Computed values

| Crystal | Symmetry | Case | Method | Calculated bandgap [eV] |
|---|---|---|---|---|
| monoclinic FeZr3Ge3 | #12 | - | r2SCAN | 0.0 |
| monoclinic AlGaSSe2 | #9 | biaxially strained by -1.5% in the (001) plane | HSE06 | 3.3 |